Simulation summary

LDA run on beta-sodium azide finished: lowest optical phonon at the zone centre (negative if imaginary) = 140.8 cm⁻¹